{"formula": "intermetallic Hf3Ti2In3", "sg": "Immm", "xc": "MACE-MPA-0 (machine-learned potential)", "unit cell volume [Å³]": 330.7, "number of formula units Z": 2}
{"formula": "BN (boron nitride)", "sg": "P-6m2", "xc": "LDA", "unit cell volume [Å³]": 34.00, "number of formula units Z": 2}
{"formula": "SrTi2Si2 (strontium titanium silicide)", "sg": "P4mm", "xc": "PBE", "unit cell volume (Z = 1) [Å³]": 136.4, "volume per atom [Å³]": 27.28}
{"formula": "fcc argon", "sg": "Fm-3m", "xc": "LDA", "unit cell volume [Å³]": 120.2, "number of atoms in the cell": 4}
{"formula": "BaCuF (barium copper fluoride)", "sg": "R-3m", "xc": "r2SCAN", "unit cell volume (hexagonal axes) [Å³]": 405.7, "number of formula units Z": 6}
{"formula": "KTl2AlF6", "sg": "Fm-3m", "xc": "SevenNet-l3i5 (machine-learned potential)", "unit cell volume [Å³]": 683.9, "number of formula units Z": 4}
{"formula": "ZnSeO4 (zinc selenate)", "sg": "F-43m", "xc": "PBE", "unit cell volume (24 atoms) [Å³]": 415.6}
{"formula": "Cs2CdZrS4 (cesium cadmium zirconium sulfide)", "sg": "Fddd", "xc": "r2SCAN+rVV10", "unit cell volume [Å³]": 2154, "number of atoms in the cell": 64}
{"formula": "intermetallic ScVNi2Sn2", "sg": "R3m", "xc": "r2SCAN", "unit cell volume (hexagonal axes) [Å³]": 315.7, "number of atoms in the cell": 18}
{"formula": "Zr6Sn2Si (zirconium tin silicide)", "sg": "P-62m", "xc": "r2SCAN", "unit cell volume [Å³]": 197.3, "number of atoms in the cell": 9, "volume per atom [Å³]": 21.92}
{"formula": "PbSnSSe", "sg": "R3m", "xc": "PBEsol", "unit cell volume (hexagonal axes, Z = 3) [Å³]": 310.3, "volume per atom [Å³]": 25.86}
{"formula": "intermetallic ZrRuRhAl", "sg": "P4/nmm", "xc": "r2SCAN", "unit cell volume (Z = 2) [Å³]": 123.3}
{"formula": "CaPtO3", "sg": "R-3", "xc": "r2SCAN+U", "unit cell volume (hexagonal axes, Z = 6) [Å³]": 382.2}
{"formula": "K6HgBr8", "sg": "R-3", "xc": "r2SCAN+rVV10", "unit cell volume (hexagonal axes, Z = 3) [Å³]": 1499, "volume per atom [Å³]": 33.31}
{"formula": "Pb3Hg2S5 (lead mercury sulfide)", "sg": "I4/mmm", "xc": "r2SCAN+rVV10", "unit cell volume [Å³]": 483.9, "number of formula units Z": 2, "volume per atom [Å³]": 24.20}
{"formula": "InB3N3As", "sg": "Pmm2", "xc": "PBE+D3(BJ)", "unit cell volume [Å³]": 140.5, "number of atoms in the cell": 8}
{"formula": "Sr2ZnGaN (strontium zinc gallium nitride)", "sg": "P21/m", "xc": "r2SCAN", "unit cell volume [Å³]": 238.7, "number of atoms in the cell": 10, "volume per atom [Å³]": 23.87}
{"formula": "YI3 (yttrium(III) iodide)", "sg": "P63/m", "xc": "HSE06", "remark": "doubtful: it relaxed to a cell whose proportions differ from the given one's by over 8%", "unit cell volume (8 atoms) [Å³]": 415.2}
{"formula": "Sc2ZrN3 (scandium zirconium nitride)", "sg": "Immm", "xc": "r2SCAN", "unit cell volume (12 atoms) [Å³]": 139.0}
{"formula": "Ni3Sn2Sb2 (nickel tin antimonide)", "sg": "C2/m", "xc": "PET-OMat-S (machine-learned potential)", "unit cell volume (14 atoms) [Å³]": 258.6}
{"formula": "Al5P2AsSb2", "sg": "Cm", "xc": "HSE06", "unit cell volume (40 atoms) [Å³]": 965.1}
{"formula": "WCr47C48 (tungsten chromium carbide)", "sg": "P-62m", "xc": "r2SCAN", "unit cell volume (96 atoms) [Å³]": 791.0}
{"formula": "MnFeSbO6", "sg": "P42nm", "xc": "r2SCAN+U", "unit cell volume [Å³]": 188.5, "number of formula units Z": 2}
{"formula": "NbRuGe (niobium ruthenium germanide)", "sg": "P-6m2", "xc": "PBEsol", "unit cell volume [Å³]": 45.29, "number of formula units Z": 1}
{"formula": "Rh2Ir3Si3 (rhodium iridium silicide)", "sg": "Pbam", "xc": "PBE", "unit cell volume [Å³]": 219.2, "number of atoms in the cell": 16}
{"formula": "Ti6AuAs2 (titanium gold arsenide)", "sg": "P-62m", "xc": "SCAN+rVV10", "unit cell volume [Å³]": 147.0, "number of formula units Z": 1, "volume per atom [Å³]": 16.33}
{"formula": "SbNS2F6", "sg": "C2/m", "xc": "PET-OMat-S+D3(BJ) (machine-learned potential)", "unit cell volume (20 atoms) [Å³]": 336.8}
{"formula": "CrFeNiCu", "sg": "P4mm", "xc": "optB86b-vdW", "unit cell volume (4 atoms) [Å³]": 44.56}
{"formula": "W2TeSSe2", "sg": "Pm", "xc": "rev-vdW-DF2", "unit cell volume [Å³]": 253.1, "number of formula units Z": 2}
{"formula": "RaIn2Po4", "sg": "P4/nbm", "xc": "r2SCAN", "unit cell volume (Z = 2) [Å³]": 598.8}
{"formula": "intermetallic VFe3Co", "sg": "P21/m", "xc": "r2SCAN", "unit cell volume (Z = 2) [Å³]": 119.0}
{"formula": "ordered Mg0.5Cd0.5As2", "sg": "F222", "xc": "r2SCAN", "unit cell volume (24 atoms) [Å³]": 595.7}